compound  space group  theory  remark  excess enthalpy over a mechanical mixture of P-3m1 Pd2PTe3 and P-3m1 Pt2PTe3 [meV per atom]
P2 Pd1 Pt3 Te6  C2/m, No. 12  HSE  doubtful: it includes the strain energy of another functional's geometry  3.362